First-principles data

CaWO4 (calcium wolframate) (I41/a, #88) by hybrid DFT (HSE06) -> lattice thermal conductivity along the most conductive direction at 300 K from the Boltzmann transport equation with HSE06 2.41 W/m-K
Ba3Sc2S6 (R-3c, #167), temperature: 300 by hybrid DFT (HSE06) -> lattice thermal conductivity along the most conductive direction at 300 K from the Boltzmann transport equation with HSE06 3.10 W/m-K, average isotopically pure lattice thermal conductivity at 300 K (BTE, HSE06) 2.10 W/m-K, fractional four-phonon scattering rate Γ4/Γ_tot of heat-carrying phonons at 300 K from the HSE06 Boltzmann transport equation (BTE) 5.9 %, MFP below which phonons contribute 50% of κ_lat at 300 K (HSE06, BTE) 23.9 nm, BTE-calculated a-axis lattice thermal conductivity κL at T = 300 K at the HSE06 level 1.58 W/m-K, lattice thermal conductivity κb at 300 K from HSE06 BTE calculations 1.58 W/m-K
AgCuZnSnTe4 (I-4, #82), temperature: 300 by hybrid DFT (HSE06) -> lattice thermal conductivity along the most conductive direction at 300 K from the Boltzmann transport equation with HSE06 3.68 W/m-K, average isotopically pure lattice thermal conductivity at 300 K (BTE, HSE06) 3.44 W/m-K, fractional four-phonon scattering rate Γ4/Γ_tot of heat-carrying phonons at 300 K from the HSE06 Boltzmann transport equation (BTE) 19.0 %, MFP below which phonons contribute 50% of κ_lat at 300 K (HSE06, BTE) 113.0 nm, BTE-calculated a-axis lattice thermal conductivity κL at T = 300 K at the HSE06 level 3.68 W/m-K, lattice thermal conductivity κb at 300 K from HSE06 BTE calculations 3.68 W/m-K
B20 RuGe (P213), temperature: 300 by hybrid DFT (HSE06) -> lattice thermal conductivity along the most conductive direction at 300 K from the Boltzmann transport equation with HSE06 11.69 W/m-K, average isotopically pure lattice thermal conductivity at 300 K (BTE, HSE06) 12.41 W/m-K, fractional four-phonon scattering rate Γ4/Γ_tot of heat-carrying phonons at 300 K from the HSE06 Boltzmann transport equation (BTE) 3.0 %, MFP below which phonons contribute 50% of κ_lat at 300 K (HSE06, BTE) 40.7 nm, BTE-calculated a-axis lattice thermal conductivity κL at T = 300 K at the HSE06 level 11.69 W/m-K, lattice thermal conductivity κb at 300 K from HSE06 BTE calculations 11.69 W/m-K
ZnGeN2 (I-42d), temperature: 300 by hybrid DFT (HSE06) -> lattice thermal conductivity along the most conductive direction at 300 K from the Boltzmann transport equation with HSE06 70.64 W/m-K, average isotopically pure lattice thermal conductivity at 300 K (BTE, HSE06) 71.81 W/m-K, fractional four-phonon scattering rate Γ4/Γ_tot of heat-carrying phonons at 300 K from the HSE06 Boltzmann transport equation (BTE) 3.1 %, MFP below which phonons contribute 50% of κ_lat at 300 K (HSE06, BTE) 312.2 nm, BTE-calculated a-axis lattice thermal conductivity κL at T = 300 K at the HSE06 level 62.99 W/m-K, lattice thermal conductivity κb at 300 K from HSE06 BTE calculations 62.99 W/m-K
NaTa3Ir3CuSn2Sb2 (R3m, #160), temperature: 300 by hybrid DFT (HSE06) -> lattice thermal conductivity along the most conductive direction at 300 K from the Boltzmann transport equation with HSE06 9.43 W/m-K, average isotopically pure lattice thermal conductivity at 300 K (BTE, HSE06) 7.25 W/m-K, fractional four-phonon scattering rate Γ4/Γ_tot of heat-carrying phonons at 300 K from the HSE06 Boltzmann transport equation (BTE) 4.0 %, MFP below which phonons contribute 50% of κ_lat at 300 K (HSE06, BTE) 35.4 nm, BTE-calculated a-axis lattice thermal conductivity κL at T = 300 K at the HSE06 level 9.43 W/m-K, lattice thermal conductivity κb at 300 K from HSE06 BTE calculations 9.43 W/m-K
LiNbO2 (P63/mmc) by hybrid DFT (HSE06) -> lattice thermal conductivity along the most conductive direction at 300 K from the Boltzmann transport equation with HSE06 24.09 W/m-K
zinc-blende beryllium monosulfide (F-43m, #216), temperature: 300, grain: 20 by hybrid DFT (HSE06) -> lattice thermal conductivity along the most conductive direction at 300 K from the Boltzmann transport equation with HSE06 168.75 W/m-K, average isotopically pure lattice thermal conductivity at 300 K (BTE, HSE06) 183.65 W/m-K, fractional four-phonon scattering rate Γ4/Γ_tot of heat-carrying phonons at 300 K from the HSE06 Boltzmann transport equation (BTE) 5.4 %, MFP below which phonons contribute 50% of κ_lat at 300 K (HSE06, BTE) 215.1 nm, BTE-calculated a-axis lattice thermal conductivity κL at T = 300 K at the HSE06 level 168.75 W/m-K, lattice thermal conductivity κb at 300 K from HSE06 BTE calculations 168.75 W/m-K
CdAlBiTe (Pmn21, #31), temperature: 300 by hybrid DFT (HSE06) -> lattice thermal conductivity along the most conductive direction at 300 K from the Boltzmann transport equation with HSE06 5.95 W/m-K, average isotopically pure lattice thermal conductivity at 300 K (BTE, HSE06) 5.17 W/m-K, fractional four-phonon scattering rate Γ4/Γ_tot of heat-carrying phonons at 300 K from the HSE06 Boltzmann transport equation (BTE) 19.2 %, MFP below which phonons contribute 50% of κ_lat at 300 K (HSE06, BTE) 159.8 nm, BTE-calculated a-axis lattice thermal conductivity κL at T = 300 K at the HSE06 level 5.95 W/m-K, lattice thermal conductivity κb at 300 K from HSE06 BTE calculations 4.48 W/m-K